compound & symmetry & method & area-normalized exfoliation energy [meV Å⁻²] \\
\hline
orthorhombic palladium disulfide & Pbca & optB86b-vdW & 28.6 \\